Cs2CaH4 in I4/mmm by DD-r2SCANH => calculated smallest direct gap 5.618 eV
Li4SrBi2 in R-3m, (11-20) surface, 9.5 Å film by HSE12+SOC => calculated smallest direct gap 0.887 eV
tritin tetroxide in P21/c, no. 14 by optB86b-vdW => calculated smallest direct gap 2.306 eV
CsAsN2 in Fd-3m, no. 227 by N12-SX => calculated smallest direct gap 1.571 eV
Ga7InTe2Se6 in P3m1, no. 156 by HSE06+D3 => calculated smallest direct gap 0.837 eV
CdPbO3 in R-3 by AK13 => calculated smallest direct gap 0.694 eV
LaAcK2S4 in P2/m, no. 10 by DD-r2SCANH => calculated smallest direct gap 4.506 eV
ordered Mg0.75Cd0.25Se in R-3m, no. 166 by BEEF-vdW => calculated smallest direct gap 1.434 eV